Computed values

Compound & Space group & Method & Unit cell volume [Å³] & Number of atoms in the cell \\
\hline
tetragonal Mn₃Fe₃PtNi & P4mm & DFT-r2SCAN & 106.9 & 8 \\